r2SCAN gives the Y-Sc-Al compound Y₂ScAl₃ in No. 123 an imaginary dielectric function ε2 (interband only) at 3 eV of 15 and an imaginary dielectric function ε2 (interband only) at 5 eV of 5.0.

r2SCAN gives GdCu in Pm-3m an imaginary dielectric function ε2 (interband only) at 0.5 eV of 23, an imaginary dielectric function ε2 (interband only) at 0.75 eV of 34, an imaginary dielectric function ε2 (interband only) at 1 eV of 44, an imaginary dielectric function ε2 (interband only) at 1.25 eV of 25, an imaginary dielectric function ε2 (interband only) at 1.5 eV of 15 and an imaginary dielectric function ε2 (interband only) at 2 eV of 7.9.

r2SCAN predicts that YAu2InGa in P4/nmm has an imaginary dielectric function ε2 (interband only) at 3 eV of 14 and an imaginary dielectric function ε2 (interband only) at 5 eV of 6.6.

r2SCAN predicts that TiPdB in Cmcm has an imaginary dielectric function ε2 (interband only) at 3 eV of 18 and an imaginary dielectric function ε2 (interband only) at 5 eV of 10.